compound & symmetry & method & magnetic-ion share of the DMFT DOS at the gap edge where that share is smaller (0 if gapless or if a wide band sets the gap) [%] \\
\hline
tetragonal ZrTaN & P4/nmm, tetragonal & r²SCAN+DMFT at 600 K & 0.00 \\